an In0.5625Ga0.4375As0.6875Sb0.3125/GaAs1−xSbx (x = 0.8125) heterostructure on a (001) In0.6875Ga0.3125As substrate was studied in HSE06+SOC, where its conduction-band offset (second layer minus the first layer) equals 0.525 eV, its valence-band offset (first layer minus the second layer) equals -0.239 eV, its calculated bandgap of the first layer equals 0.307 eV and its calculated bandgap of the second layer equals 0.593 eV. Tl2ThI2Br4 (space group C2/m) was studied in r2SCAN shifted to the HSE06 gap+SOC, where its n∞ equals 2.08, its optical dielectric constant equals 4.33, its RI at 589 nm equals 2.17, its zero-frequency electronic birefringence Δn(0) equals 0.041, its optical anisotropy Δn (589 nm) equals 0.051 and its Abbe number equals 17. Within BSE on r2SCAN, Sr3La(CN2)2F5 (space group Cm) is found to have a X-ray linear dichroism (XLD) at the carbon K edge of 14.20 Mb and an energy of the first C K-edge peak below the conduction band minimum (BSE) of 3.2 eV. BeTe (110)/SiGe (110) was studied in r2SCAN+rVV10 with dielectric-dependent hybrid r2SCAN band edges (remark: not checked against measurements), where its valence-band offset (film minus the substrate) equals -0.92 eV and its conduction-band offset (film minus the substrate) equals 0.79 eV. Within PET-OMat-S+D3(BJ) (machine-learned potential), CuGaSeTe (space group I212121) ((100) in-plane biaxial strain of +1.6%) is found to have a minimum optical phonon frequency ω_min at the Γ point (imaginary modes negative) of 49.84 cm-1. Within HSE06+SOC, holes in the valence band of Pb2PdBr6 (space group P21/c) is found to have a thermoelectric power (TEP) at 900 K with doping of 1e+18 per cubic centimetre of 743 μV/K, a thermoelectric power (TEP) at 900 K with doping of 1e+19 per cubic centimetre of 545 μV/K, a thermoelectric power (TEP) at 900 K with doping of 1e+20 per cubic centimetre of 347 μV/K and a thermoelectric power (TEP) at 900 K with doping of 1e+21 per cubic centimetre of 151 μV/K. Within r2SCAN, TaRhPd2 (space group P4/mmm) is found to have a mean ε2 over 800–2500 nm (interband only, no Drude term) of 22. The (111) facet of CsAlO2 (caesium aluminate) (space group Fd-3m) was studied in r2SCAN, where its surface formation energy equals 0.96 J/m2.